Crystal, Space group, Functional, HSE06 refractive index, HSE06 birefringence
orthorhombic SnSc2O4, #62, "HSE06, on the structure from r²SCAN, of the electrons alone, at long wavelengths", 2.306, 0.198